According to r2SCAN meta-GGA, Ba3AgSbO6 in R-3c has an avg. on-site spring constant k of Ag of 58 N/m, an avg. on-site spring constant k of Ba of 105 N/m, an avg. on-site spring constant k of Sb of 525 N/m and an avg. on-site spring constant k of O of 140 N/m.

At the r2SCAN meta-GGA level, double perovskite Ba2YSbO6 shows an avg. on-site spring constant k of Ba of 89 N/m, an avg. on-site spring constant k of Y of 270 N/m, an avg. on-site spring constant k of Sb of 588 N/m and an avg. on-site spring constant k of O of 176 N/m.

According to r2SCAN meta-GGA, RuIrF6 in R-3 has an avg. on-site spring constant k of Ru of 506 N/m, an avg. on-site spring constant k of Ir of 603 N/m and an avg. on-site spring constant k of F of 168 N/m.

According to r2SCAN+rVV10, LaInS3 in P2_1/m has an avg. on-site spring constant k of La of 100 N/m, an avg. on-site spring constant k of In of 152 N/m and an avg. on-site spring constant k of S of 105 N/m.

According to r2SCAN+rVV10, La2PdS3 in C2/c has an avg. on-site spring constant k of La of 120 N/m, an avg. on-site spring constant k of Pd of 87 N/m and an avg. on-site spring constant k of S of 111 N/m.

At the r2SCAN meta-GGA level, BaIn2Si3O10 in P2_1/m shows an avg. on-site spring constant k of Ba of 103 N/m, an avg. on-site spring constant k of In of 255 N/m, an avg. on-site spring constant k of Si of 737 N/m and an avg. on-site spring constant k of O of 309 N/m.

At the r2SCAN+rVV10 level, copper(II) tetracyanonickelate in Cmcm shows an avg. on-site spring constant k of Cu of 220 N/m, an avg. on-site spring constant k of Ni of 392 N/m, an avg. on-site spring constant k of C of 739 N/m and an avg. on-site spring constant k of N of 697 N/m.

At the r2SCAN+rVV10 level, Ag2HgSnTe2Se2 in C2 shows an avg. on-site spring constant k of Ag of 53 N/m, an avg. on-site spring constant k of Hg of 58 N/m, an avg. on-site spring constant k of Sn of 157 N/m, an avg. on-site spring constant k of Te of 105 N/m and an avg. on-site spring constant k of Se of 108 N/m.

According to r2SCAN meta-GGA, melilite-type Y2Be2SiO7 has an avg. on-site spring constant k of Y of 229 N/m, an avg. on-site spring constant k of Be of 279 N/m, an avg. on-site spring constant k of Si of 752 N/m and an avg. on-site spring constant k of O of 287 N/m.

At the r2SCAN meta-GGA level, LaCr4Al8 in I4/mmm shows an avg. on-site spring constant k of La of 129 N/m, an avg. on-site spring constant k of Cr of 141 N/m and an avg. on-site spring constant k of Al of 108 N/m.

According to r2SCAN+rVV10, Rb2AgPS4 in P-1 has an avg. on-site spring constant k of Rb of 31 N/m, an avg. on-site spring constant k of Ag of 52 N/m, an avg. on-site spring constant k of P of 359 N/m and an avg. on-site spring constant k of S of 137 N/m.

According to r2SCAN meta-GGA, gadolinium indate in P6_3cm has an avg. on-site spring constant k of Gd of 209 N/m, an avg. on-site spring constant k of In of 287 N/m and an avg. on-site spring constant k of O of 169 N/m.

At the r2SCAN meta-GGA level, Ba3CaRu2O9 in P-3m1 shows an avg. on-site spring constant k of Ba of 92 N/m, an avg. on-site spring constant k of Ca of 185 N/m, an avg. on-site spring constant k of Ru of 538 N/m and an avg. on-site spring constant k of O of 174 N/m.

According to r2SCAN meta-GGA, wurtzite GaP in P63mc has an avg. on-site spring constant k of Ga of 171 N/m and an avg. on-site spring constant k of P of 204 N/m.

According to r2SCAN meta-GGA, Ba6SnNb4O18 in R-3m has an avg. on-site spring constant k of Ba of 108 N/m, an avg. on-site spring constant k of Sn of 389 N/m, an avg. on-site spring constant k of Nb of 516 N/m and an avg. on-site spring constant k of O of 182 N/m.

According to r2SCAN+U, schafarzikite-type MnSb2O4 has an avg. on-site spring constant k of Mn of 146 N/m, an avg. on-site spring constant k of Sb of 325 N/m and an avg. on-site spring constant k of O of 185 N/m.

According to r2SCAN meta-GGA, Cs2NaVO4 in P2_1/m has an avg. on-site spring constant k of Cs of 39 N/m, an avg. on-site spring constant k of Na of 57 N/m, an avg. on-site spring constant k of V of 809 N/m and an avg. on-site spring constant k of O of 209 N/m.

According to r2SCAN meta-GGA, Al2S3 in I41/amd has an avg. on-site spring constant k of Al of 158 N/m and an avg. on-site spring constant k of S of 157 N/m.

According to r2SCAN+rVV10, Nb(S2)(P2S6) in Cmce has an avg. on-site spring constant k of Nb of 366 N/m, an avg. on-site spring constant k of P of 376 N/m and an avg. on-site spring constant k of S of 177 N/m.

At the r2SCAN meta-GGA level, NaLi2AsO4 in Pmn21 shows an avg. on-site spring constant k of Na of 63 N/m, an avg. on-site spring constant k of Li of 76 N/m, an avg. on-site spring constant k of As of 821 N/m and an avg. on-site spring constant k of O of 258 N/m.

At the r2SCAN meta-GGA level, KInP2O7 in P21/c shows an avg. on-site spring constant k of K of 31 N/m, an avg. on-site spring constant k of In of 291 N/m, an avg. on-site spring constant k of P of 1032 N/m and an avg. on-site spring constant k of O of 364 N/m.

At the r2SCAN meta-GGA level, BaGa4O7 in Pmn2_1 shows an avg. on-site spring constant k of Ba of 57 N/m, an avg. on-site spring constant k of Ga of 388 N/m and an avg. on-site spring constant k of O of 248 N/m.

According to r2SCAN+U, FeSnSbO6 in P4_2nm has an avg. on-site spring constant k of Fe of 239 N/m, an avg. on-site spring constant k of Sn of 418 N/m, an avg. on-site spring constant k of Sb of 559 N/m and an avg. on-site spring constant k of O of 240 N/m.

At the r2SCAN meta-GGA level, hcp Ru in P63/mmc shows an avg. on-site spring constant k of Ru of 245 N/m.

At the r2SCAN+rVV10 level, nickel monotelluride in R-3m shows an avg. on-site spring constant k of Ni of 139 N/m and an avg. on-site spring constant k of Te of 138 N/m.

At the r2SCAN meta-GGA level, ThMn2Ge2 in I4/mmm shows an avg. on-site spring constant k of Th of 122 N/m, an avg. on-site spring constant k of Mn of 121 N/m and an avg. on-site spring constant k of Ge of 143 N/m.

According to r2SCAN+U+rVV10, V3As2O9 in P4bm has an avg. on-site spring constant k of V of 522 N/m, an avg. on-site spring constant k of As of 349 N/m and an avg. on-site spring constant k of O of 255 N/m.

According to r2SCAN meta-GGA, Ba2CuO2Cl in R-3m has an avg. on-site spring constant k of Ba of 96 N/m, an avg. on-site spring constant k of Cu of 211 N/m, an avg. on-site spring constant k of O of 152 N/m and an avg. on-site spring constant k of Cl of 35 N/m.

At the r2SCAN meta-GGA level, CuCd2GaS4 in Cm shows an avg. on-site spring constant k of Cu of 46 N/m, an avg. on-site spring constant k of Cd of 110 N/m, an avg. on-site spring constant k of Ga of 144 N/m and an avg. on-site spring constant k of S of 137 N/m.

According to r2SCAN meta-GGA, YRu2Ge2 in I4/mmm has an avg. on-site spring constant k of Y of 64 N/m, an avg. on-site spring constant k of Ru of 237 N/m and an avg. on-site spring constant k of Ge of 209 N/m.

At the r2SCAN+rVV10 level, beta-silver(I) iodide in P6_3mc shows an avg. on-site spring constant k of Ag of 41 N/m and an avg. on-site spring constant k of I of 68 N/m.

According to r2SCAN meta-GGA, lithium superoxide in Pbca has an avg. on-site spring constant k of Li of 48 N/m and an avg. on-site spring constant k of O of 265 N/m.